formula	symmetry	functional	result
Cu6Sn	P-3, #147	r2SCAN	volume of the conventional unit cell 961.8 Å³; number of formula units Z 10
B2PAs	I-42d, #122	vdW-DF2	unit cell volume (16 atoms) 214.1 Å³
Zn4SSe3	Pm	r2SCAN	conventional cell volume 175.2 Å³; number of formula units Z 1
Ca2Pt2Ga	C2/m, #12	PBEsol	conventional cell volume (10 atoms) 206.7 Å³